With DFT-HSE06, we obtain for Tl3InCr2Cl9 (thallium indium chromium chloride) in P-3m1, no. 164 a calculated band gap of 0.00 eV. Calculations on Cs2MnTe2 in Ibam with r2SCAN+rVV10 yield a calculated band gap of 2.49 eV. With DFT-r2SCAN, we obtain for intermetallic SrZnAl2 in Cmcm, no. 63 a calculated band gap of 0.00 eV. With DFT-HSE06, we obtain for BiLu2O6P in R3m, no. 160 a calculated band gap of 4.10 eV.